{"compound": "MgAlPO", "space_group": "Cmc21", "method": "r2SCAN+rVV10", "volume of the unit cell [Å³]": 240.5, "number of formula units Z": 4}
{"compound": "hexagonal Zr6ReTe2", "space_group": "P-62m", "method": "r²SCAN", "cell volume V (9 atoms) [Å³]": 196.9}
{"compound": "tetragonal YRu2Ge2", "space_group": "I4/mmm", "method": "DFT-LDA", "volume of the conventional unit cell (10 atoms) [Å³]": 169.1, "volume per atom [Å³]": 16.91}
{"compound": "triclinic CrVMoO7", "space_group": "P-1", "method": "r2SCAN+U", "unit cell volume [Å³]": 279.4, "number of atoms in the cell": 20, "volume per atom [Å³]": 13.97}
{"compound": "tetragonal Pd2CuIn", "space_group": "P4/mmm", "method": "BLYP", "cell volume V [Å³]": 67.69, "number of atoms in the cell": 4, "volume per atom [Å³]": 16.92}
{"compound": "BaCH4", "space_group": "Pnma", "method": "r²SCAN", "volume of the unit cell (Z = 4) [Å³]": 296.4}
{"compound": "rocksalt lead monoselenide", "space_group": "Fm-3m", "method": "DFT-LDA", "cell volume V (8 atoms) [Å³]": 216.3}
{"compound": "hexagonal HgS (mercury(II) sulfide)", "space_group": "P6_3mc", "method": "PET-OMat-S (machine-learned potential)", "conventional cell volume (16 atoms) [Å³]": 431.7}
{"compound": "orthorhombic GeSi7", "space_group": "Pmm2", "method": "GGA-PBEsol", "unit cell volume [Å³]": 163.5, "number of formula units Z": 1}
{"compound": "CrCo7As24", "space_group": "R-3", "method": "r²SCAN", "conventional cell volume (hexagonal axes, Z = 3) [Å³]": 1689}
{"compound": "tetragonal Mn2Zr2CSi2", "space_group": "I4/mmm", "method": "HSEsol", "remark": "doubtful", "unit cell volume [Å³]": 209.9, "number of formula units Z": 2}
{"compound": "tetragonal La3YO4F4", "space_group": "I4mm", "method": "SCAN+rVV10", "unit cell volume [Å³]": 364.5, "number of atoms in the cell": 24}
{"compound": "Ba2SnSiS6", "space_group": "C2", "method": "WC", "unit cell volume [Å³]": 519.3, "number of formula units Z": 2, "volume per atom [Å³]": 25.96}
{"compound": "monoclinic V10CuAu", "space_group": "C2/m", "method": "PET-OMAD-S (machine-learned potential)", "volume of the unit cell (Z = 2) [Å³]": 314.9, "volume per atom [Å³]": 13.12}
{"compound": "hexagonal Dy8MnAl3", "space_group": "P6_3mc", "method": "GGA-PBE", "unit cell volume (Z = 2) [Å³]": 619.9}
{"compound": "Na2BrI", "space_group": "Imma", "method": "MACE-MPA-0 (machine-learned potential)", "cell volume V (32 atoms) [Å³]": 1002}
{"compound": "CsAg2BrCl2", "space_group": "Cmcm", "method": "SevenNet-l3i5 (machine-learned potential)", "unit-cell volume (Z = 4) [Å³]": 829.7}
{"compound": "orthorhombic HfTi3N", "space_group": "Pmn2_1", "method": "r²SCAN", "conventional cell volume [Å³]": 155.5, "number of atoms in the cell": 10, "volume per atom [Å³]": 15.55}
{"compound": "tetragonal Cu2ZnTiS4", "space_group": "P-42m", "method": "HSEsol", "cell volume V (8 atoms) [Å³]": 148.5}
{"compound": "hexagonal LuTeH", "space_group": "P-6m2", "method": "GGA-PBEsol", "unit-cell volume (Z = 1) [Å³]": 52.64}
{"compound": "monoclinic MgZnZrTiN4", "space_group": "P2/m", "method": "r²SCAN", "volume of the unit cell [Å³]": 84.83, "number of formula units Z": 1}
{"compound": "Cd6Zn2Se5Te3", "space_group": "P3m1", "method": "Stillinger-Weber (force field)", "unit cell volume (16 atoms) [Å³]": 456.1, "volume per atom [Å³]": 28.51}
{"compound": "rhombohedral Ca3MgTe8", "space_group": "R-3", "method": "SevenNet-0 (machine-learned potential)", "volume of the conventional unit cell (hexagonal axes) [Å³]": 1245, "number of atoms in the cell": 36}
{"compound": "orthorhombic CaSn", "space_group": "Cmcm", "method": "r²SCAN", "unit-cell volume [Å³]": 242.6, "number of atoms in the cell": 8}